Calculated properties

Gd-Ir-Ga compound GdIr2Ga2 in P4/nmm, tetragonal
functional: r2SCAN, with independent particles
film's extinction coefficient k at 193 nm: 1.74
film's refractive index n at 193 nm: 1.77
thickness for an optical density of 3 at 193 nm: 62 nm